Calculated properties

compound  symmetry  functional  remark  total spin moment per formula unit [μB]
orthorhombic BaNiPdO4  Imma  r2SCAN+U  -  2.00
orthorhombic LuAl3O6  Pna2_1  r2SCAN  -  0.00
beta-tantalum oxynitride  P2_1/c  r2SCAN  -  0.00
orthorhombic AlSeCl  Pnnm  r2SCAN+rVV10  -  0.00
Ag2BiTeI3  Cm  r2SCAN+D4  -  0.00
RhZr2Se6  P-31m  r2SCAN  -  0.00
monoclinic Ag2CdSnSe3S  Cm  r2SCAN+rVV10  -  0.00
monoclinic lithium stannate  C2/c  r2SCAN  -  0.00
orthorhombic LiMn7IrGe3  Imm2  r2SCAN  -  2.73
tetragonal K2SnCl2F4  I4/mmm  r2SCAN  -  0.00
monoclinic Ti5Mn3Ge4  C2/m  PBEsol  another spin order may be lower  3.95
EuGa2Se4  Fddd  revPBE+D3  -  0.00
monoclinic Cu9Ge  P2_1/m  r2SCAN  -  0.00
orthorhombic CoNiSi2  Pmm2  PBE  -  0.36
cubic YTiPdCu  F-43m  HISS  another spin order may be lower  2.04
triclinic Ti2ON2  P1  HSE06  -  0.00
orthorhombic gallium antimonate (GaSbO4)  Pmc2_1  HSE06  -  0.00
triclinic Mn2SnVO6  P1  r2SCAN+U  -  0.00
tetragonal FeCo4Al3  P4/mmm  LDA  -  4.95
NaV2F6  P-31c  r2SCAN+U  -  5.00
tetragonal Mg2Ni4GeO8  I4/mmm  PBEsol  -  0.00
Bi3Sb2Br2F13  Cc  r2SCAN+rVV10  -  0.00
TlCa5Ge9O24  Cm  HSE06  -  0.00
Ti4RhAg  P4/mmm  r2SCAN  -  0.00
Heusler MnCo2Si  -  mBEEF  -  5.0
orthorhombic CdZn4Te4Se  Imm2  HSE06  -  0.00
trigonal TlNiInF6  P312  r2SCAN  -  2.00
rhombohedral Gd3GaO6  R3  HSE06  another spin order may be lower  21.0
monoclinic K2NbI8  C2/m  r2SCAN+rVV10  -  0.17
orthorhombic BaHgGeS4  Ama2  PBE  -  0.00
tetragonal Mn2Ni9Al  P4/mmm  r2SCAN  -  11.83
orthorhombic GeMo2N4  Pmn2_1  r2SCAN  -  0.00